Simulation summary

According to r2SCAN+rVV10, ordered La2Sn0.5Si0.5Te (space group P2/m) has an ε″ (interband, 3 eV) of 9.1 and an ε″ (interband, 5 eV) of 8.2.

At the r2SCAN meta-GGA level, SrIr2In9 (space group P6/mmm) shows an ε″ (interband, 0.5 eV) of 15, an ε″ (interband, 0.75 eV) of 17, an ε″ (interband, 1 eV) of 26, an ε″ (interband, 1.25 eV) of 36, an ε″ (interband, 1.5 eV) of 45 and an ε″ (interband, 2 eV) of 30.